| formula | symmetry | theory | slope of E_g versus pressure [meV/GPa] | theoretical slope of E_g versus the natural logarithm of volume [eV] | theoretical logarithmic volume derivative of the minimum direct bandgap [eV] | d ln μ/d ln V of the magnetic moment μ | bulk modulus [GPa] |
|---|---|---|---|---|---|---|---|
| Bi2CuFeO6 | R3 | r²SCAN+U | 10.6 | -1.25 | -1.47 | 0.18 | 117 |